r2SCAN + SOC gives Hf2VFe3 in R-3m, rhombohedral a hafnium orbital moment m_orb for S ∥ c of -0.012 μ_B, an orbital moment per V atom (M ∥ a) of -0.038 μ_B and an orbital moment per Fe atom (M ∥ a) of 0.046 μ_B.
r2SCAN + SOC gives YNi2 in P6/mmm, hexagonal a nickel orbital moment m_orb for S ∥ c of 0.035 μ_B and an orbital moment per Ni atom (M ∥ a) of 0.017 μ_B.
r2SCAN + SOC predicts that CoNi2Pt in I4/mmm, tetragonal has a nickel orbital moment m_orb for S ∥ c of 0.048 μ_B, a platinum orbital moment m_orb for S ∥ c of 0.109 μ_B and an orbital moment per Pt atom (M ∥ a) of 0.129 μ_B.
r2SCAN + SOC gives NiPd5 in P-62m, hexagonal a nickel orbital moment m_orb for S ∥ c of 0.086 μ_B and a Ni orbital magnetic moment (spin quantization axis along [120]) of 0.078 μ_B.